{"formula": "KCd(CO3)F", "sg": "P-6c2, no. 188", "case": "mobile holes (h⁺)", "xc": "HSE06 + SOC", "remark": "The holes are so heavy that they may hop rather than move in bands, which the calculation assumes", "max. power factor/τ (T = 300 K) [×10¹⁰ W/(m K² s)]": 24, "max. power factor/τ (T = 600 K) [×10¹⁰ W/(m K² s)]": 22, "max. power factor/τ (T = 900 K) [×10¹⁰ W/(m K² s)]": 20}
{"formula": "Ga3AlN4", "sg": "P-43m", "case": "holes", "xc": "r²SCAN + SOC", "max. power factor/τ (T = 300 K) [×10¹⁰ W/(m K² s)]": 29, "max. power factor/τ (T = 600 K) [×10¹⁰ W/(m K² s)]": 73, "max. power factor/τ (T = 900 K) [×10¹⁰ W/(m K² s)]": 110}
{"formula": "NaCa2IO6", "sg": "P21/c, no. 14", "case": "CB electrons", "xc": "HSE06 + SOC", "max. power factor/τ (T = 300 K) [×10¹⁰ W/(m K² s)]": 3.2, "max. power factor/τ (T = 600 K) [×10¹⁰ W/(m K² s)]": 8.5, "max. power factor/τ (T = 900 K) [×10¹⁰ W/(m K² s)]": 14}
{"formula": "Ba5B4O10F2", "sg": "C2/c", "case": "electrons", "xc": "HSE06 + SOC", "(PF/τ)_max (300 K, abs(S) ≥ 100 μV/K) [×10¹⁰ W/(m K² s)]": 3.8}
{"formula": "Ca5Si2N6", "sg": "C2/m, no. 12", "case": "CB electrons", "xc": "HSE06 + SOC", "max. power factor/τ (T = 300 K) [×10¹⁰ W/(m K² s)]": 9.9, "max. power factor/τ (T = 600 K) [×10¹⁰ W/(m K² s)]": 24, "max. power factor/τ (T = 900 K) [×10¹⁰ W/(m K² s)]": 38}
{"formula": "B32 lithium aluminide", "case": "mobile holes (h⁺)", "xc": "r²SCAN + SOC", "remark": "The undoped crystal's own electrons and holes change the coefficient by 10 μV/K or more up to 10²⁰ per cm³ at 300 K, up to 10²¹ at 600 K and up to 10²¹ at 900 K, and the second set's often at heavier doping and lower temperature too. Those values, of which some even have their sign reversed, hang on the overlap, and on giving electrons and holes the same relaxation time. r2SCAN can close a real gap. HSE06 gives these bands no gap", "max. power factor/τ (T = 300 K) [×10¹⁰ W/(m K² s)]": 2.9, "max. power factor/τ (T = 600 K) [×10¹⁰ W/(m K² s)]": 5.8, "max. power factor/τ (T = 900 K) [×10¹⁰ W/(m K² s)]": 6.7}
{"formula": "huntite-type erbium aluminum borate", "case": "mobile holes (h⁺)", "xc": "hybrid DFT (HSE06)", "remark": "The holes are so heavy that they may hop rather than move in bands, which the calculation assumes", "max. power factor/τ (T = 300 K) [×10¹⁰ W/(m K² s)]": 3.5, "max. power factor/τ (T = 600 K) [×10¹⁰ W/(m K² s)]": 7.3, "max. power factor/τ (T = 900 K) [×10¹⁰ W/(m K² s)]": 12}
{"formula": "Ga2Si2O7", "sg": "P21/c, no. 14", "case": "CB electrons", "xc": "r²SCAN + SOC", "max. power factor/τ (T = 600 K) [×10¹⁰ W/(m K² s)]": 7.3, "max. power factor/τ (T = 900 K) [×10¹⁰ W/(m K² s)]": 13}
{"formula": "magnesium zinc oxide MgZnO2", "sg": "I-42d, no. 122", "case": "CB electrons", "xc": "HSE06 + SOC", "max. power factor/τ (T = 300 K) [×10¹⁰ W/(m K² s)]": 2.3, "max. power factor/τ (T = 600 K) [×10¹⁰ W/(m K² s)]": 6.5, "max. power factor/τ (T = 900 K) [×10¹⁰ W/(m K² s)]": 12}
{"formula": "Sn2As2Te5", "sg": "P-3m1, no. 164", "case": "mobile holes (h⁺)", "xc": "HSE06 + SOC", "max. power factor/τ (T = 300 K) [×10¹⁰ W/(m K² s)]": 22, "max. power factor/τ (T = 600 K) [×10¹⁰ W/(m K² s)]": 37, "max. power factor/τ (T = 900 K) [×10¹⁰ W/(m K² s)]": 55}
{"formula": "Pd3Si", "sg": "Pnma", "case": "holes", "xc": "r²SCAN + SOC", "remark": "The undoped crystal's own electrons and holes change the coefficient by 10 μV/K or more up to 10²¹ per cm³ at 300 K, up to 10²¹ at 600 K and up to 10²¹ at 900 K, and the second set's often at heavier doping and lower temperature too. Those values, of which some even have their sign reversed, hang on the overlap, and on giving electrons and holes the same relaxation time", "max. power factor/τ (T = 300 K) [×10¹⁰ W/(m K² s)]": 0.39, "max. power factor/τ (T = 600 K) [×10¹⁰ W/(m K² s)]": 1.9, "max. power factor/τ (T = 900 K) [×10¹⁰ W/(m K² s)]": 3.5}
{"formula": "indium gallium oxide In7GaO12", "sg": "C2/c, no. 15", "case": "CB electrons", "xc": "HSE06 + SOC", "max. power factor/τ (T = 300 K) [×10¹⁰ W/(m K² s)]": 2.0, "max. power factor/τ (T = 600 K) [×10¹⁰ W/(m K² s)]": 5.4, "max. power factor/τ (T = 900 K) [×10¹⁰ W/(m K² s)]": 9.8}